Computed values

AgPd2H (space group P-3m1)
functional: DFT-PBEsol
ρ: 11.16 g/cc
total density of states (TDOS) at E_F: 0.28 per eV per atom

Y4BCF (space group R-3m)
functional: DFT (r2SCAN)
ρ: 4.73 g/cc
energy above the convex hull of competing phases: 56 meV atom⁻¹
cohesive energy: 5.59 eV per atom
total density of states (TDOS) at E_F: 0.31 per eV per atom

SnIn4AgNa (space group P4/mmm)
functional: DFT-PBEsol
ρ: 6.86 g/cc
total density of states (TDOS) at E_F: 0.42 per eV per atom

ScY2B2N3 (space group Cmmm)
functional: DFT (r2SCAN)
ρ: 5.07 g/cc
cohesive energy: 6.46 eV per atom
total density of states (TDOS) at E_F: 0.152 per eV per atom

KNaGdTaO5 (space group P4/nmm)
functional: DFT (r2SCAN)
ρ: 6.05 g/cc
cohesive energy: 6.09 eV per atom

Cu2TlTe2 (space group I4/mmm)
functional: r²SCAN+rVV10
ρ: 8.03 g/cc
energy above the convex hull of competing phases: -28 meV atom⁻¹
cohesive energy: 3.31 eV per atom
total density of states (TDOS) at E_F: 0.33 per eV per atom

AlAuNb (space group P4_122)
functional: DFT (r2SCAN)
ρ: 10.66 g/cc
energy above the convex hull of competing phases: -52 meV atom⁻¹
cohesive energy: 4.87 eV per atom
total density of states (TDOS) at E_F: 0.45 per eV per atom

Co5Fe4Ge3 (space group Pmmm)
functional: DFT (r2SCAN)
ρ: 8.76 g/cc
energy above the convex hull of competing phases: 62 meV atom⁻¹
cohesive energy: 4.62 eV per atom
total density of states (TDOS) at E_F: 0.25 per eV per atom

BeNbB (space group P6_3/mmc)
functional: DFT-PBEsol
ρ: 6.30 g/cc
total density of states (TDOS) at E_F: 0.13 per eV per atom

GaTeCl (space group Pmn21)
functional: r²SCAN+D4
ρ: 4.20 g/cc
energy above the convex hull of competing phases: 14 meV atom⁻¹
experimental value: GaTeCl (phase not stated): density 4.17 g/cm³

CeIrAl (space group Pnma)
functional: DFT (r2SCAN)
ρ: 10.10 g/cc
energy above the convex hull of competing phases: -77 meV atom⁻¹
cohesive energy: 5.83 eV per atom
total density of states (TDOS) at E_F: 0.97 per eV per atom

ZrKCsF6 (space group F-43m)
functional: DFT (r2SCAN)
ρ: 3.16 g/cc
energy above the convex hull of competing phases: 34 meV atom⁻¹
cohesive energy: 5.05 eV per atom